Calculated properties

Compound	Space group	Method	Remark	Net moment [μB/formula unit]
CuSiO3·H2O	R-3	PBEsol	in its own antiferromagnetic order	0.00
K4Sr3Bi(CO3)4SeF3	Pmm2	rev-vdW-DF2	-	0.00
monoclinic Li3Ni2SbO6	No. 12	AM05	other calculations of this phase find no net moment	4.00
orthorhombic TiWCo5RhAl4	No. 47	PBEsol	another spin order may be lower	2.56
monoclinic Y4Fe6NiSi9	No. 5	r2SCAN	the magnetic order is undecided	0.00
VFe7B4	Cmm2	vdW-DF-cx	another spin order may be lower	7.99
triclinic Hg3HfCl6	No. 2	rev-vdW-DF2	-	0.00
triclinic Zr5Sn13O36	No. 2	r2SCAN	-	0.00
orthorhombic W3CrB2	No. 42	r2SCAN	-	1.64
Ca3LaSi8	P-3m1	r2SCAN	-	0.00
Ba3Y2ReO9	P-3m1	r2SCAN	-	1.00
SrBeGeO4	P63	HSE06	-	0.00